cristobalite-type AlPO₄ (I4̄) / GGA-PBE / volume of the conventional unit cell (12 atoms): 193.5 Å³
Ra₃ZrO₅ (P4/mmm) / r²SCAN / volume of the conventional unit cell: 173.5 Å³ / number of atoms in the cell: 9